Simulation summary

compound & symmetry & functional & VRH shear modulus G [GPa] & VRH Young's modulus [GPa] & C11 [GPa] & C12 [GPa] & C13 [GPa] & C33 [GPa] \\
\hline
Ga2SSe2 & I41md, no. 109 & PET-OMat-S (machine-learned potential) & 16.96 & 41.92 & 64.13 & 15.03 & 10.33 & 43.49 \\